Within r2SCAN meta-GGA, SrTiN2O8 (space group C2/c) is found to have a ⟨d⟩ from the N site to its 4 NNs of 1.374 Å.